r²SCAN gives Pd6Ge2S (P-62m, hexagonal) an electrons per atom (filled shells, S 3p) of 4.4 and a band centre from the Fermi level (filled shells, S 3p) of -5.61 eV.
r²SCAN+U gives TlCdMoF7 (Cmcm) an electrons per atom (filled shells, Mo 4d) of 3.4, a band centre from the valence band top (filled shells, Mo 4d) of -3.66 eV, an electrons per atom (filled shells, F 2p) of 5.6 and a band centre from the valence band top (filled shells, F 2p) of -4.02 eV.
r²SCAN+rVV10 gives Nb2NiTe6 (C2/m, monoclinic) an electrons per atom (filled shells, Te 5p) of 4.2 and a band centre from the Fermi level (filled shells, Te 5p) of -3.04 eV.
r²SCAN gives Sc4Rh2Cu3 (C2/m, monoclinic) an electrons per atom (filled shells, Sc 3d) of 1.9, a band centre from the Fermi level (filled shells, Sc 3d) of -2.33 eV, an electrons per atom (filled shells, Rh 4d) of 8.5, a band centre from the Fermi level (filled shells, Rh 4d) of -2.87 eV, an electrons per atom (filled shells, Cu 3d) of 9.7 and a band centre from the Fermi level (filled shells, Cu 3d) of -3.28 eV.
r²SCAN gives Hf2SnP (R3m, rhombohedral) an electrons per atom (filled shells, P 3p) of 3.6 and a band centre from the Fermi level (filled shells, P 3p) of -4.72 eV.
r²SCAN gives NbPd2Pt2 (C2/m, monoclinic) an electrons per atom (filled shells, Nb 4d) of 4.0, a band centre from the Fermi level (filled shells, Nb 4d) of -3.04 eV, an electrons per atom (filled shells, Pd 4d) of 9.2, a band centre from the Fermi level (filled shells, Pd 4d) of -3.06 eV, an electrons per atom (filled shells, Pt 5d) of 8.9 and a band centre from the Fermi level (filled shells, Pt 5d) of -3.41 eV.
r²SCAN gives CuNbF6 (P-31c, trigonal) an electrons per atom (filled shells, Cu 3d) of 9.7, a band centre from the valence band top (filled shells, Cu 3d) of -0.50 eV, an electrons per atom (filled shells, Nb 4d) of 2.3, a band centre from the valence band top (filled shells, Nb 4d) of -7.72 eV, an electrons per atom (filled shells, F 2p) of 5.5 and a band centre from the valence band top (filled shells, F 2p) of -6.56 eV.
r²SCAN+rVV10 predicts that CsAg2BiS3 (P2_1/c, monoclinic) has an electrons per atom (filled shells, Bi 6p) of 2.2, an electrons per atom (filled shells, S 3p) of 4.9 and a band centre from the valence band top (filled shells, S 3p) of -2.47 eV.
r²SCAN gives YAl7N8 (Cm, monoclinic) an electrons per atom (filled shells, Y 4d) of 1.5, a band centre from the valence band top (filled shells, Y 4d) of -2.45 eV, an electrons per atom (filled shells, Al 3p) of 0.8, a band centre from the valence band top (filled shells, Al 3p) of -3.12 eV, an electrons per atom (filled shells, N 2p) of 4.5 and a band centre from the valence band top (filled shells, N 2p) of -2.39 eV.
r²SCAN predicts that SrFeN3 (Cmcm, orthorhombic) has an electrons per atom (filled shells, Fe 3d) of 6.2, a band centre from the valence band top (filled shells, Fe 3d) of -3.56 eV, an electrons per atom (filled shells, N 2p) of 3.8 and a band centre from the valence band top (filled shells, N 2p) of -5.21 eV.
r²SCAN predicts that Ca2PaNpO8 (P2/m) has an electrons per atom (filled shells, Pa 6d) of 1.5, a band centre from the valence band top (filled shells, Pa 6d) of -3.16 eV, an electrons per atom (filled shells, Pa 5f) of 1.5, a band centre from the valence band top (filled shells, Pa 5f) of -1.57 eV, an electrons per atom (filled shells, Np 6d) of 1.6 and a band centre from the valence band top (filled shells, Np 6d) of -3.94 eV.
r²SCAN gives AuGeSi (Pmm2, orthorhombic) an electrons per atom (filled shells, Au 5d) of 9.6, a band centre from the Fermi level (filled shells, Au 5d) of -4.36 eV, an electrons per atom (filled shells, Ge 4s) of 1.4, a band centre from the Fermi level (filled shells, Ge 4s) of -8.89 eV, an electrons per atom (filled shells, Ge 4p) of 2.7 and a band centre from the Fermi level (filled shells, Ge 4p) of -3.30 eV.
r²SCAN predicts that KReF6 (R-3m, rhombohedral) has an electrons per atom (filled shells, K 3p) of 6.0, a band centre from the valence band top (filled shells, K 3p) of -12.34 eV, an electrons per atom (filled shells, Re 5d) of 4.0, a band centre from the valence band top (filled shells, Re 5d) of -5.13 eV, an electrons per atom (filled shells, F 2p) of 5.5 and a band centre from the valence band top (filled shells, F 2p) of -5.20 eV.
r²SCAN gives Cs2K2RuO4 (C2/m, monoclinic) an electrons per atom (filled shells, Cs 5p) of 5.9, a band centre from the valence band top (filled shells, Cs 5p) of -8.62 eV, an electrons per atom (filled shells, K 3p) of 5.9, a band centre from the valence band top (filled shells, K 3p) of -13.91 eV, an electrons per atom (filled shells, Ru 4d) of 6.0 and a band centre from the valence band top (filled shells, Ru 4d) of -3.16 eV.
r²SCAN+U gives InCrVF6 (P312, trigonal) an electrons per atom (filled shells, V 3d) of 3.4, a band centre from the valence band top (filled shells, V 3d) of -0.72 eV, an electrons per atom (filled shells, F 2p) of 5.6 and a band centre from the valence band top (filled shells, F 2p) of -6.33 eV.
r²SCAN+rVV10 predicts that TaSeS (P-3m1, trigonal) has an electrons per atom (filled shells, Ta 5d) of 3.8, an electrons per atom (filled shells, Se 4p) of 4.3, a band centre from the Fermi level (filled shells, Se 4p) of -3.09 eV, an electrons per atom (filled shells, S 3p) of 4.4 and a band centre from the Fermi level (filled shells, S 3p) of -3.63 eV.
r²SCAN+rVV10 predicts that RbLiPbCl6 (P312, trigonal) has an electrons per atom (filled shells, Rb 4p) of 6.0, a band centre from the valence band top (filled shells, Rb 4p) of -8.13 eV, an electrons per atom (filled shells, Pb 6s) of 1.3, a band centre from the valence band top (filled shells, Pb 6s) of -7.39 eV, an electrons per atom (filled shells, Pb 6p) of 1.6 and an electrons per atom (filled shells, Cl 3p) of 5.5.
r²SCAN+rVV10 gives C2H8N2 (P21/c) an electrons per atom (filled shells, C 2p) of 2.9, a band centre from the valence band top (filled shells, C 2p) of -5.41 eV, an electrons per atom (filled shells, H 1s) of 0.6, a band centre from the valence band top (filled shells, H 1s) of -5.66 eV, an electrons per atom (filled shells, N 2p) of 4.1 and a band centre from the valence band top (filled shells, N 2p) of -4.35 eV.
r²SCAN gives Cs2TiSnO4 (Pmmn) an electrons per atom (filled shells, Sn 5p) of 1.3, a band centre from the valence band top (filled shells, Sn 5p) of -2.62 eV, an electrons per atom (filled shells, O 2p) of 5.0 and a band centre from the valence band top (filled shells, O 2p) of -2.24 eV.
r²SCAN predicts that TiTaMoRh (F-43m, cubic) has an electrons per atom (filled shells, Ti 3d) of 2.7, a band centre from the Fermi level (filled shells, Ti 3d) of -2.38 eV, an electrons per atom (filled shells, Ta 5d) of 3.8, a band centre from the Fermi level (filled shells, Ta 5d) of -3.00 eV, an electrons per atom (filled shells, Mo 4d) of 5.6 and a band centre from the Fermi level (filled shells, Mo 4d) of -2.26 eV.
r²SCAN gives Ca2CuRhO6 (P2_1/c, monoclinic) an electrons per atom (filled shells, Cu 3d) of 9.0, a band centre from the Fermi level (filled shells, Cu 3d) of -3.40 eV, an electrons per atom (filled shells, Rh 4d) of 6.7, a band centre from the Fermi level (filled shells, Rh 4d) of -4.53 eV, an electrons per atom (filled shells, O 2p) of 5.0 and a band centre from the Fermi level (filled shells, O 2p) of -2.91 eV.
r²SCAN gives LaCuGaGe2 (I-4m2, tetragonal) an electrons per atom (filled shells, La 5d) of 2.2, a band centre from the Fermi level (filled shells, La 5d) of -2.78 eV, an electrons per atom (filled shells, La 4f) of 0.2, a band centre from the Fermi level (filled shells, La 4f) of -1.60 eV, an electrons per atom (filled shells, Cu 3d) of 9.7 and a band centre from the Fermi level (filled shells, Cu 3d) of -3.36 eV.
r²SCAN predicts that Ca4Al6WO16 (I-4, tetragonal) has an electrons per atom (filled shells, Al 3p) of 0.7, a band centre from the valence band top (filled shells, Al 3p) of -2.66 eV, an electrons per atom (filled shells, W 5d) of 3.2, a band centre from the valence band top (filled shells, W 5d) of -3.86 eV, an electrons per atom (filled shells, O 2p) of 5.2 and a band centre from the valence band top (filled shells, O 2p) of -1.85 eV.
r²SCAN gives LaNi3CuZn (P2/m) an electrons per atom (filled shells, Cu 3d) of 9.7, a band centre from the Fermi level (filled shells, Cu 3d) of -3.31 eV, an electrons per atom (filled shells, Zn 3d) of 9.9 and a band centre from the Fermi level (filled shells, Zn 3d) of -7.49 eV.